Computed values

Formula & Symmetry & Method & Result \\
\hline
CaCu3Al2 & Pnma & DFT (r2SCAN) & volume of the unit cell (24 atoms) 407.8 Å³ \\
Al2PAs & P-4m2 & DFT-PBE & volume of the unit cell 88.61 Å³; number of formula units Z 1 \\
Ba2LuPaO6 & Fm-3m & DFT (r2SCAN) & volume of the unit cell 663.2 Å³; number of formula units Z 4; volume per atom 16.58 Å³ \\
InNaO (indium sodium oxide) & No. 123 & SevenNet-l3i5 (machine-learned potential) & volume of the unit cell 49.54 Å³; number of formula units Z 1; volume per atom 16.51 Å³ \\